r2SCAN+rVV10 run on C2H3N5O2 in P212121 finished: C 2p orbital occupancy per atom = 2.5, centre of gravity of the occupied C 2p states with respect to the top of the valence band = -5.71 eV, H 1s orbital occupancy per atom = 0.6, centre of gravity of the occupied H 1s states with respect to the top of the valence band = -7.33 eV, O 2p orbital occupancy per atom = 4.5, centre of gravity of the occupied O 2p states with respect to the top of the valence band = -2.77 eV